Calculated properties

We ran r²SCAN with spin–orbit coupling on hole carriers in silver aluminum sulfide AgAlS2 (P3m1, No. 156) and found that its max. power factor/τ (T = 300 K) is 28 ×10¹⁰ W/(m K² s), its max. power factor/τ (T = 600 K) is 69 ×10¹⁰ W/(m K² s) and its max. power factor/τ (T = 900 K) is 110 ×10¹⁰ W/(m K² s).
When electrons as charge carriers in silver arsenide Ag2As3 (C2/m, No. 12) is calculated with r²SCAN with spin–orbit coupling (remark: The undoped crystal's own electrons and holes change the coefficient by 10 μV/K or more up to 10¹⁹ per cm³ at 600 K and up to 10¹⁹ at 900 K, and the second set's often at heavier doping and lower temperature too. Those values hang on the gap, and on giving electrons and holes the same relaxation time. r2SCAN usually makes a gap too narrow. HSE06 gives these bands a gap of 0.75 eV), the maximum PF/τ at 300 K with a Seebeck coefficient of at least 100 μV/K in magnitude is 9.5 ×10¹⁰ W/(m K² s).
We ran HSE06 with spin–orbit coupling on holes in LiYSe2 (R-3m) and found that its max. power factor/τ (T = 300 K) is 6.7 ×10¹⁰ W/(m K² s), its max. power factor/τ (T = 600 K) is 20 ×10¹⁰ W/(m K² s) and its max. power factor/τ (T = 900 K) is 35 ×10¹⁰ W/(m K² s).
We ran HSE06 with spin–orbit coupling on electrons as charge carriers in silver sulfide Ag2S3 (Fdd2, No. 43) and found that its maximum PF/τ at 300 K with a Seebeck coefficient of at least 100 μV/K in magnitude is 11 ×10¹⁰ W/(m K² s).
When holes in α-As2Te3 (C2/m) is calculated with HSE06 with spin–orbit coupling, the maximum PF/τ at 300 K with a Seebeck coefficient of at least 100 μV/K in magnitude is 8.6 ×10¹⁰ W/(m K² s).
When electrons as charge carriers in Na2P2S6 (P21/m, No. 11) is calculated with r²SCAN with spin–orbit coupling, the max. power factor/τ (T = 300 K) is 8.4 ×10¹⁰ W/(m K² s).
We ran HSE06 with spin–orbit coupling on electrons in Ge3TeSe2 (P21/m) and found that its maximum PF/τ at 300 K with a Seebeck coefficient of at least 100 μV/K in magnitude is 5.6 ×10¹⁰ W/(m K² s).
We ran HSE06 with spin–orbit coupling on electrons as charge carriers in InSiS3 (P-31m, No. 162) and found that its max. power factor/τ (T = 300 K) is 8.1 ×10¹⁰ W/(m K² s), its max. power factor/τ (T = 600 K) is 24 ×10¹⁰ W/(m K² s) and its max. power factor/τ (T = 900 K) is 41 ×10¹⁰ W/(m K² s).
We ran HSE06 with spin–orbit coupling on hole carriers in BaCuSeF (P4/nmm, No. 129) and found that its max. power factor/τ (T = 300 K) is 7.5 ×10¹⁰ W/(m K² s), its max. power factor/τ (T = 600 K) is 21 ×10¹⁰ W/(m K² s) and its max. power factor/τ (T = 900 K) is 35 ×10¹⁰ W/(m K² s).
When electrons as charge carriers in yttrium scandium nitride YScN2 (P4/mmm, No. 123) is calculated with HSE06 with spin–orbit coupling, the max. power factor/τ (T = 300 K) is 9.7 ×10¹⁰ W/(m K² s), the max. power factor/τ (T = 600 K) is 27 ×10¹⁰ W/(m K² s) and the max. power factor/τ (T = 900 K) is 48 ×10¹⁰ W/(m K² s).
We ran r²SCAN with spin–orbit coupling on electrons as charge carriers in platinum sulfide PtS2 (R-3m, No. 166) (remark: The undoped crystal's own electrons and holes change the coefficient by 10 μV/K or more up to 10¹⁸ per cm³ at 900 K, and the second set's often at heavier doping and lower temperature too. Those values hang on the gap, and on giving electrons and holes the same relaxation time. r2SCAN usually makes a gap too narrow. HSE06 gives these bands a gap of 1.77 eV) and found that its maximum PF/τ at 300 K with a Seebeck coefficient of at least 100 μV/K in magnitude is 31 ×10¹⁰ W/(m K² s).
We ran r²SCAN with spin–orbit coupling on holes in Ba(OH)2·H2O (Pmc21) and found that its max. power factor/τ (T = 300 K) is 25 ×10¹⁰ W/(m K² s), its max. power factor/τ (T = 600 K) is 39 ×10¹⁰ W/(m K² s) and its max. power factor/τ (T = 900 K) is 40 ×10¹⁰ W/(m K² s).
When electrons as charge carriers in Ba3NF3 (P21/m, No. 11) is calculated with HSE06 with spin–orbit coupling, the max. power factor/τ (T = 300 K) is 6.5 ×10¹⁰ W/(m K² s), the max. power factor/τ (T = 600 K) is 15 ×10¹⁰ W/(m K² s) and the max. power factor/τ (T = 900 K) is 26 ×10¹⁰ W/(m K² s).
When electrons as charge carriers in As2SO6 (P21212, No. 18) is calculated with r²SCAN with spin–orbit coupling, the max. power factor/τ (T = 600 K) is 25 ×10¹⁰ W/(m K² s) and the max. power factor/τ (T = 900 K) is 30 ×10¹⁰ W/(m K² s).
We ran r²SCAN with spin–orbit coupling on electrons in CdGaSbTe (R3m) (remark: The undoped crystal's own electrons and holes change the coefficient by 10 μV/K or more up to 10¹⁸ per cm³ at 600 K and up to 10¹⁸ at 900 K, and the second set's often at heavier doping and lower temperature too. Those values hang on the gap, and on giving electrons and holes the same relaxation time. r2SCAN usually makes a gap too narrow. HSE06 gives these bands a gap of 0.41 eV) and found that its maximum PF/τ at 300 K with a Seebeck coefficient of at least 100 μV/K in magnitude is 0.60 ×10¹⁰ W/(m K² s) and its maximum PF/τ at 600 K with a Seebeck coefficient of at least 100 μV/K in magnitude is 2.7 ×10¹⁰ W/(m K² s).
We ran HSE06 with spin–orbit coupling on electrons in YBO3 (Cmcm) and found that its max. power factor/τ (T = 300 K) is 11 ×10¹⁰ W/(m K² s), its max. power factor/τ (T = 600 K) is 25 ×10¹⁰ W/(m K² s) and its max. power factor/τ (T = 900 K) is 38 ×10¹⁰ W/(m K² s).
When hole carriers in cesium nickel sulfide Cs2Ni3S4 (P63/mmc, No. 194) is calculated with HSE06 with spin–orbit coupling, the max. power factor/τ (T = 300 K) is 14 ×10¹⁰ W/(m K² s), the max. power factor/τ (T = 600 K) is 26 ×10¹⁰ W/(m K² s) and the max. power factor/τ (T = 900 K) is 33 ×10¹⁰ W/(m K² s).
We ran r²SCAN with spin–orbit coupling on electrons as charge carriers in SrAg2SiSe2S2 (C2, No. 5) (remark: The undoped crystal's own electrons and holes change the coefficient by 10 μV/K or more up to 10¹⁸ per cm³ at 900 K, and the second set's often at heavier doping and lower temperature too. Those values hang on the gap, and on giving electrons and holes the same relaxation time. r2SCAN usually makes a gap too narrow. HSE06 gives these bands a gap of 1.35 eV) and found that its max. power factor/τ (T = 300 K) is 2.2 ×10¹⁰ W/(m K² s), its max. power factor/τ (T = 600 K) is 8.9 ×10¹⁰ W/(m K² s) and its max. power factor/τ (T = 900 K) is 17 ×10¹⁰ W/(m K² s).
When holes in Sr2ZnS3 (Pnma) is calculated with HSE06 with spin–orbit coupling, the max. power factor/τ (T = 300 K) is 8.5 ×10¹⁰ W/(m K² s), the max. power factor/τ (T = 600 K) is 14 ×10¹⁰ W/(m K² s) and the max. power factor/τ (T = 900 K) is 19 ×10¹⁰ W/(m K² s).
We ran HSE06 with spin–orbit coupling on electrons as charge carriers in CaCuScTe2Se (Cmcm, No. 63) and found that its maximum PF/τ at 600 K with a Seebeck coefficient of at least 100 μV/K in magnitude is 10 ×10¹⁰ W/(m K² s).
When electrons in scheelite-type BaWO4 (I41/a) is calculated with HSE06 with spin–orbit coupling, the max. power factor/τ (T = 300 K) is 17 ×10¹⁰ W/(m K² s), the max. power factor/τ (T = 600 K) is 27 ×10¹⁰ W/(m K² s) and the max. power factor/τ (T = 900 K) is 27 ×10¹⁰ W/(m K² s).
We ran HSE06 with spin–orbit coupling on hole carriers in Mg3Sn(CO3)4 (R32, No. 155) (remark: The holes are so heavy that they may hop rather than move in bands, which the calculation assumes) and found that its max. power factor/τ (T = 300 K) is 12 ×10¹⁰ W/(m K² s), its max. power factor/τ (T = 600 K) is 15 ×10¹⁰ W/(m K² s) and its max. power factor/τ (T = 900 K) is 14 ×10¹⁰ W/(m K² s).
When electrons as charge carriers in pyrochlore Bi2Ti2O7 is calculated with HSE06 with spin–orbit coupling, the max. power factor/τ (T = 300 K) is 16 ×10¹⁰ W/(m K² s), the max. power factor/τ (T = 600 K) is 26 ×10¹⁰ W/(m K² s) and the max. power factor/τ (T = 900 K) is 32 ×10¹⁰ W/(m K² s).
We ran HSE06 with spin–orbit coupling on electrons as charge carriers in strontium lanthanum hafnium oxide SrLa2HfO6 (R3, No. 146) and found that its maximum PF/τ at 300 K with a Seebeck coefficient of at least 100 μV/K in magnitude is 3.0 ×10¹⁰ W/(m K² s) and its maximum PF/τ at 600 K with a Seebeck coefficient of at least 100 μV/K in magnitude is 8.1 ×10¹⁰ W/(m K² s).
We ran r²SCAN with spin–orbit coupling on electrons as charge carriers in MgBeSi2As4 (I-4, No. 82) and found that its max. power factor/τ (T = 300 K) is 11 ×10¹⁰ W/(m K² s), its max. power factor/τ (T = 600 K) is 40 ×10¹⁰ W/(m K² s) and its max. power factor/τ (T = 900 K) is 78 ×10¹⁰ W/(m K² s).
When electrons in Hf(CN2)2 (Pbcn) is calculated with r²SCAN with spin–orbit coupling, the max. power factor/τ (T = 300 K) is 9.0 ×10¹⁰ W/(m K² s) and the max. power factor/τ (T = 600 K) is 22 ×10¹⁰ W/(m K² s).
When electrons as charge carriers in ruthenium zirconium silicide Ru2ZrSi (Fm-3m, No. 225) is calculated with HSE06 with spin–orbit coupling, the max. power factor/τ (T = 300 K) is 43 ×10¹⁰ W/(m K² s), the max. power factor/τ (T = 600 K) is 86 ×10¹⁰ W/(m K² s) and the max. power factor/τ (T = 900 K) is 110 ×10¹⁰ W/(m K² s).
We ran HSE06 with spin–orbit coupling on hole carriers in Sr2B2O5 (P21/c, No. 14) and found that its max. power factor/τ (T = 300 K) is 9.0 ×10¹⁰ W/(m K² s) and its max. power factor/τ (T = 600 K) is 9.1 ×10¹⁰ W/(m K² s).
We ran r²SCAN with spin–orbit coupling on holes in Cu2ZnGeTe4 (I-42m) (remark: The undoped crystal's own electrons and holes change the coefficient by 10 μV/K or more up to 10²⁰ per cm³ at 300 K, up to 10²⁰ at 600 K and up to 10²⁰ at 900 K, and the second set's often at heavier doping and lower temperature too. Those values, of which some even have their sign reversed, hang on the overlap, and on giving electrons and holes the same relaxation time. r2SCAN can close a real gap. HSE06 gives these bands a gap of 0.22 eV) and found that its max. power factor/τ (T = 300 K) is 5.3 ×10¹⁰ W/(m K² s), its max. power factor/τ (T = 600 K) is 20 ×10¹⁰ W/(m K² s) and its max. power factor/τ (T = 900 K) is 39 ×10¹⁰ W/(m K² s).
When electrons as charge carriers in hafnium iridium boride Hf3Ir5B2 (P4/mbm, No. 127) is calculated with r²SCAN with spin–orbit coupling (remark: The undoped crystal's own electrons and holes change the coefficient by 10 μV/K or more up to 10²¹ per cm³ at 300 K, up to 10²¹ at 600 K and up to 10²¹ at 900 K, and the second set's often at heavier doping and lower temperature too. Those values hang on the overlap, and on giving electrons and holes the same relaxation time. r2SCAN can close a real gap. HSE06 gives these bands no gap), the max. power factor/τ (T = 300 K) is 0.026 ×10¹⁰ W/(m K² s), the max. power factor/τ (T = 600 K) is 0.12 ×10¹⁰ W/(m K² s) and the max. power factor/τ (T = 900 K) is 0.60 ×10¹⁰ W/(m K² s).
We ran HSE06 with spin–orbit coupling on holes in AgGaSnTe4 (I-4) and found that its max. power factor/τ (T = 300 K) is 5.7 ×10¹⁰ W/(m K² s), its max. power factor/τ (T = 600 K) is 19 ×10¹⁰ W/(m K² s) and its max. power factor/τ (T = 900 K) is 34 ×10¹⁰ W/(m K² s).
When hole carriers in Ca3(BH4)3(BO3) (Cmc21, No. 36) is calculated with HSE06 with spin–orbit coupling, the max. power factor/τ (T = 300 K) is 7.5 ×10¹⁰ W/(m K² s), the max. power factor/τ (T = 600 K) is 11 ×10¹⁰ W/(m K² s) and the max. power factor/τ (T = 900 K) is 11 ×10¹⁰ W/(m K² s).